First-principles data

1. Ca4AsPO [I4mm], As vacancy: r²SCAN with HSE06 band edges (remark: further charges may be stable) ε(3+/2+) − E<sub>v</sub> 0.18 eV, E<sub>c</sub> − ε(3+/2+) 1.85 eV, ε(2+/+) − E<sub>v</sub> 0.96 eV, E<sub>c</sub> − ε(2+/+) 1.07 eV, ε(+/0) − E<sub>v</sub> 2.02 eV, E<sub>c</sub> − ε(+/0) 0.01 eV
2. monoclinic CmS<sub>2</sub> [P2<sub>1</sub>/m], under uniaxial strain of -1.6% in the [001] direction: HSE theoretical E<sub>gap</sub> 0.0 eV
3. orthorhombic lanthanum oxyfluoride [Pnma]: r²SCAN closest La–O contact distance 2.42 angstrom, closest La–F contact distance 2.52 angstrom
4. Zr2O3 [Pnma]: r²SCAN shifted to the HSE06 gap long-wavelength index of refraction 3.28, high-frequency relative permittivity 10.8, real refractive index (589 nm) 3.77, birefringence Δn at long wavelengths 0.795, birefringence value (Δn) at λ = 589 nm 1.243, photon energy hν at the 1 per micron onset of direct absorption 1.28 eV